Calculated properties

When SrScHfPt2 (I-4m2) is calculated with r²SCAN, the Sr-4d N(E<sub>F</sub>) per eV per Sr atom is 0.73, the Sc-3d N(E<sub>F</sub>) per eV per Sc atom is 1.12, the Hf-5d N(E<sub>F</sub>) per eV per Hf atom is 1.68 and the Pt-5d N(E<sub>F</sub>) per eV per Pt atom is 0.15.
When tetragonal Pd<sub>2</sub>AgAu (P4/mmm, no. 123) is calculated with r²SCAN, the Pd-4d N(E<sub>F</sub>) per eV per Pd atom is 0.63, the Ag-4d N(E<sub>F</sub>) per eV per Ag atom is 0.068 and the Au-5d N(E<sub>F</sub>) per eV per Au atom is 0.17.